Computed values

| formula | space group | functional | inversion energy by r2SCAN (negative if inverted) [eV] |
|---|---|---|---|
| LiAuSe | P4/nmm | r²SCAN with spin-orbit coupling | -0.08 |